CaO$_{2}$H$_{2}$(0001) [P$\bar{3}$m1]/zinc oxide (0001)B [P6$_{3}$mc], coincidence cell 3; r2SCAN+rVV10; work of separation: 1.24 J m-2; shortest interatomic distance across the interface: 1.00 Å; dipole potential step across the interface: -1.64 eV
titanium aluminide (001) [P4/mmm]/iron diarsenide (101) [Pnnm]; r2SCAN+rVV10 (remark: this method failed a lab check: work of separation); work of separation: 4.28 J m-2
P6/mmm ThNi2(10-11) on C2/m TaAs2(100); r2SCAN+rVV10; work of separation: 2.89 J m-2; shortest interatomic distance across the interface: 2.27 Å; Φ(ThNi$_{2}$) − Φ(TaAs$_{2}$): -1.70 eV
nickel oxide (100) [Fm$\bar{3}$m]/magnesium fluoride (100) [P4$_{2}$/mnm]; r2SCAN+rVV10; work of separation: 0.956 J m-2; shortest interatomic distance across the interface: 2.01 Å; dipole potential step across the interface: -0.00208 eV
titanium nitride (001)/titanium dioxide (101) (anatase type); r2SCAN+rVV10 (remark: this method failed a lab check: a work of adhesion's change between two substrates); work of separation: 1.05 J m-2; work of adhesion (lesser of the work of separation and twice the metal surface energy): 1.05 J m-2; wetting angle θ: 114 degrees
P63/mmc Cr2AlC(10-10) on R-3m PtCoO2(01-12); r2SCAN+rVV10; work of separation: 2.55 J m-2; shortest interatomic distance across the interface: 1.91 Å; Φ(Cr$_{2}$AlC) − Φ(PtCoO$_{2}$): -0.64 eV
tantalum phosphide (101) [I4$_{1}$md]/Ca$_{3}$GeO(110) [Imma]; r2SCAN+rVV10 (remark: this method failed a lab check: work of separation); work of separation: 2.21 J m-2
aluminum(110) [Fm$\bar{3}$m]/CsHgF$_{3}$(110) [Pm$\bar{3}$m]; r2SCAN+rVV10 (remark: this method failed a lab check: work of separation); work of separation: 2.20 J m-2
molybdenum disilicide (110) [I4/mmm]/antimony trisulfide (100) [Pnma]; r2SCAN+rVV10 (remark: this method failed a lab check: work of separation); work of separation: 1.07 J m-2
bismuth iridate (110) [Fd$\bar{3}$m]/Ti$_{3}$AlN(110) [Pm$\bar{3}$m]; r2SCAN+rVV10; work of separation: 6.06 J m-2; shortest interatomic distance across the interface: 1.85 Å
barium trisulfide (001) [P$\bar{4}$2$_{1}$m]/platinum(II) sulfide (101) [P4$_{2}$/mmc]; r2SCAN+rVV10; work of separation: 1.41 J m-2; shortest interatomic distance across the interface: 2.28 Å; dipole potential step across the interface: -0.215 eV
R-3m RbNdSe2(0001) on R3m MoS2(0001); r2SCAN+rVV10; work of separation: 0.306 J m-2; shortest interatomic distance across the interface: 3.45 Å; dipole potential step across the interface: -2.82 eV
calcium selenide (100) [Fm$\bar{3}$m]/lead zirconate (001) [Pbam]; r2SCAN+rVV10; work of separation: 1.44 J m-2; shortest interatomic distance across the interface: 2.50 Å; dipole potential step across the interface: 0.911 eV
iron(111) [Im$\bar{3}$m]/indium monoselenide (0001) [P6$_{3}$/mmc]; r2SCAN+rVV10 (remark: this method failed a lab check: work of separation); work of separation: 1.15 J m-2
F-43m AlSb(110) on F-43m GaN(110); r2SCAN+rVV10; work of separation: 1.53 J m-2; shortest interatomic distance across the interface: 1.91 Å; dipole potential step across the interface: 0.45 eV
silicon(110) [Fd$\bar{3}$m]/magnesium silicon nitride (010) [Pna2$_{1}$]; r2SCAN+rVV10; work of separation: 2.39 J m-2; shortest interatomic distance across the interface: 1.76 Å; dipole potential step across the interface: 1.69 eV
gallium(II) sulfide (0001) [P6$_{3}$/mmc]/SrMg$_{2}$N$_{2}$(0001) [P$\bar{3}$m1]; r2SCAN+rVV10; work of separation: 0.521 J m-2; shortest interatomic distance across the interface: 2.71 Å; dipole potential step across the interface: 0.575 eV
TaRu(101) [P4/mmm]/barium carbonate (100) [Pnma]; r2SCAN+rVV10 (remark: this method failed a lab check: work of separation); work of separation: 1.31 J m-2
ditungsten boride (001) [I4/mcm]/zinc silicon arsenide (100) [I$\bar{4}$2d]; r2SCAN+rVV10 (remark: this method failed a lab check: work of separation); work of separation: 2.91 J m-2
molybdenum(100) [Im$\bar{3}$m]/lithium fluoride (100) [Fm$\bar{3}$m]; r2SCAN+rVV10 (remark: this method failed a lab check: work of separation); work of separation: 0.579 J m-2
iridium oxide (100) [P4$_{2}$/mnm]/TiGa$_{3}$(112) [I4/mmm]; r2SCAN+rVV10; work of separation: 3.52 J m-2; shortest interatomic distance across the interface: 1.81 Å; Φ(IrO$_{2}$) − Φ(TiGa$_{3}$): 1.99 eV
cadmium telluride (110) [F$\bar{4}$3m]/zirconia(111) [Fm$\bar{3}$m], coincidence cell 2; r2SCAN+rVV10; work of separation: 0.398 J m-2; shortest interatomic distance across the interface: 2.30 Å; dipole potential step across the interface: 0.214 eV
P63/mcm Zr5Ge3(10-10) on Pnma CaZrO3(100); r2SCAN+rVV10 (remark: this method failed a lab check: work of separation); work of separation: 2.35 J m-2
Ba$_{3}$P$_{4}$(010) [Fdd2]/lithium peroxide (10$\bar{1}$0) [P6$_{3}$/mmc]; r2SCAN+rVV10; work of separation: 1.21 J m-2; shortest interatomic distance across the interface: 2.35 Å; dipole potential step across the interface: -0.18 eV
niobium(110) [Im$\bar{3}$m]/InGaP$_{2}$(100) [P$\bar{4}$m2] [zincblende (110)]; r2SCAN+rVV10 (remark: this method failed a lab check: work of separation); work of separation: 2.86 J m-2
BiTi$_{8}$O$_{7}$(010) [Cmmm]/nickel monoaluminide (110) [Pm$\bar{3}$m]; r2SCAN+rVV10; work of separation: 1.85 J m-2; shortest interatomic distance across the interface: 2.50 Å; Φ(BiTi$_{8}$O$_{7}$) − Φ(NiAl): -1.78 eV
CuZn(110) on O-ended PtCoO2(0001) (delafossite structure); r2SCAN+rVV10 (remark: this method failed its lab check); work of separation: 2.83 J m-2; work of adhesion (lesser of the work of separation and twice the metal surface energy): 2.83 J m-2; wetting angle θ: 41 degrees
gallium phosphide (110) [F$\bar{4}$3m]/InGaP$_{2}$(112) [P$\bar{4}$m2] [zincblende (110)]; r2SCAN+rVV10; work of separation: 1.93 J m-2; shortest interatomic distance across the interface: 2.36 Å; potential energy step across the interfacial dipole layer: 0.11 eV
ScAlN$_{2}$(010) [Pmc2$_{1}$] [wurtzite (10-10)]/barium zirconate (110) [Pm$\bar{3}$m]; r2SCAN+rVV10; work of separation: 1.55 J m-2; shortest interatomic distance across the interface: 2.12 Å; dipole potential step across the interface: -0.330 eV
indium monotelluride (111) [Fm$\bar{3}$m]/bismuth telluride (0001) [R$\bar{3}$m]; r2SCAN+rVV10 (remark: this method failed a lab check: work of separation); work of separation: 0.55 J m-2
Fm-3m VN(100) on P4/nmm SrHCl(001); r2SCAN+rVV10 (remark: this method failed a lab check: work of separation); work of separation: 0.426 J m-2
P212121 KAs(001) on R-3m NaLuS2(0001); r2SCAN+rVV10; work of separation: 0.658 J m-2; shortest interatomic distance across the interface: 2.71 Å; dipole potential step across the interface: 0.555 eV